CuPt-ordered InGaAs2 (space group R3m) | r2SCAN+rVV10 | unit cell volume (hexagonal axes) 303.5 Å³ | number of formula units Z 3